Computed values

Sc₃InS (space group No. 62), (010) surface; r2SCAN (remark: on the Sc side of (010), with the saddle 0.46 eV below the gas); activation barrier Ea for dissociative adsorption of NH₃(g) calculated with the r2SCAN functional 0.00 eV
Ca₂La₂Pd₁₅ (space group No. 166); r2SCAN; computed band gap 0.00 eV